Calculated properties

crystal & space group & functional & unit-cell volume [Å³] & number of atoms in the cell & volume per atom [Å³] \\
\hline
Cs$_2$SrF$_4$ & Cmce & GGA-PBEsol & 656.0 & 28 & 23.43 \\
C4H4Cl2 & P-1 & HSE06+D3 & 277.8 & 20 & 13.89 \\